Within DFT-PBEsol, Ni6CuZnN2 (Pm-3m) is found to have a unit-cell volume (Z = 4) of 404.0 Å³.

InGa3N4 (P3m1) was studied in PET-OMAD-S (machine-learned potential), where its unit cell volume equals 99.08 Å³ and its number of formula units Z equals 1.

KMnSe2 (I-4m2) was studied in DFT-PBEsol, where its conventional cell volume equals 202.7 Å³ and its number of atoms in the cell equals 8.

Within DFT-HSE06, lambda-Ta2O5 (Pbam) is found to have a unit cell volume of 172.1 Å³ and a number of atoms in the cell of 14.

RuB (I41md) was studied in DFT-r2SCAN, where its cell volume V (24 atoms) equals 241.7 Å³.

Within PET-MAD-S 1.6 (machine-learned potential), ZrW2N3 (Cmc21) is found to have a unit cell volume of 258.8 Å³, a number of atoms in the cell of 24 and a volume per atom of 10.78 Å³.

KNaBeI4 (Pnma) was studied in r²SCAN+rVV10, where its unit cell volume (28 atoms) equals 1058 Å³.

Within r²SCAN+rVV10, Cs4ICl3 (Im-3m) is found to have a unit cell volume of 606.1 Å³, a number of atoms in the cell of 16 and a volume per atom of 37.88 Å³.